First-principles data

W$_{2}$TaN$_{3}$ (P$\bar{6}$2m) by WC → volume of the conventional unit cell (6 atoms) 62.13 Å³, volume per atom 10.35 Å³
anti-Ruddlesden–Popper Ca$_{4}$As$_{2}$O (I4/mmm) by PET-OMAD-S (machine-learned potential) → unit cell volume 309.3 Å³, number of formula units Z 2
Al$_{6}$Mg$_{4}$O$_{12}$Te (I$\bar{4}$3m) by DFT (r2SCAN) → cell volume V 657.8 Å³, number of atoms in the cell 46
NbTa$_{5}$As$_{2}$P$_{4}$ (P1) by PET-MAD-S 1.6 (machine-learned potential) → unit cell volume 195.4 Å³, number of formula units Z 1
BeZnMg$_{3}$Te$_{5}$ (P2$_{1}$) by r2SCAN+rVV10 → unit cell volume (20 atoms) 598.4 Å³
Pt$_{2}$Si$_{3}$ (P6$_{3}$/mmc) by DFT (r2SCAN) → unit-cell volume (Z = 2) 159.1 Å³
TlAu$_{3}$Si (P4/nmm) by DFT (r2SCAN) → cell volume V (Z = 2) 215.2 Å³
SnHgLi$_{2}$SSe$_{3}$ (Cm) by DFT-PBEsol → volume of the unit cell 395.9 Å³, number of atoms in the cell 16, volume per atom 24.75 Å³
NbNa$_{7}$SiSe$_{8}$ (P2$_{1}$) by DFT (r2SCAN) → volume of the conventional unit cell (Z = 2) 885.0 Å³
CaBaGe (Pnma) by hybrid DFT (HSE06) → cell volume V 404.4 Å³, number of formula units Z 4
Y2TaNbO8 (P2) by DFT-PBE → volume of the conventional unit cell 150.1 Å³, number of atoms in the cell 12
calcite-type indium borate by r2SCANh → cell volume V (hexagonal axes) 312.0 Å³, number of atoms in the cell 30